With r2SCAN, we obtain for RbTlAs2O6 (space group C2/c) an average Bader charge of Rb of 0.89 e, an average Bader charge of Tl of 0.84 e, an average Bader charge of As of 2.76 e and an average Bader charge of O of -1.21 e.
Calculations on NbAs (space group P-6m2) with r2SCAN yield an average Bader charge of Nb of 1.11 e and an average Bader charge of As of -1.11 e.
Calculations on La4YTe5 (space group I4/mmm) with r2SCAN+rVV10 yield an average Bader charge of La of 1.47 e, an average Bader charge of Y of 1.69 e and an average Bader charge of Te of -1.51 e.
With r2SCAN+rVV10, we obtain for Ag2HfBr6 (space group R-3) an average Bader charge of Ag of 0.54 e, an average Bader charge of Hf of 2.31 e and an average Bader charge of Br of -0.57 e.
Calculations on Tl3CeBi2Se6 (space group C2/m) with r2SCAN+rVV10 yield an average Bader charge of Tl of 0.55 e, an average Bader charge of Ce of 1.79 e, an average Bader charge of Bi of 1.15 e and an average Bader charge of Se of -0.96 e.
With r2SCAN+U, we obtain for Rb3Np(PO4)2 (space group P-3m1) an average Bader charge of Rb of 0.88 e, an average Bader charge of Np of 2.27 e, an average Bader charge of P of 3.85 e and an average Bader charge of O of -1.58 e.
With r2SCAN+rVV10, we obtain for C2H7N5O4 (space group P2_1/c) an average Bader charge of C of 1.36 e, an average Bader charge of H of 0.45 e, an average Bader charge of O of -0.57 e and an average Bader charge of N of -0.72 e.
With r2SCAN+rVV10, we obtain for C8H5KO4 (space group Pca2_1) an average Bader charge of K of 0.89 e, an average Bader charge of H of 0.19 e, an average Bader charge of C of 0.40 e and an average Bader charge of O of -1.27 e.
With r2SCAN+rVV10, we obtain for CsHgBr2F (space group P21/m) an average Bader charge of Cs of 0.88 e, an average Bader charge of Hg of 0.88 e, an average Bader charge of Br of -0.51 e and an average Bader charge of F of -0.74 e.
Calculations on NaCrHf2F11 (space group P-1) with r2SCAN+U yield an average Bader charge of Na of 0.92 e, an average Bader charge of Cr of 1.65 e, an average Bader charge of Hf of 2.93 e and an average Bader charge of F of -0.77 e.
Calculations on HfReSi (space group P-62m) with r2SCAN yield an average Bader charge of Hf of 1.65 e, an average Bader charge of Re of -0.98 e and an average Bader charge of Si of -0.67 e.
Calculations on La3Ni2PdSn3 (space group P-62m) with r2SCAN yield an average Bader charge of La of 1.34 e, an average Bader charge of Ni of -0.90 e, an average Bader charge of Pd of -0.96 e and an average Bader charge of Sn of -0.42 e.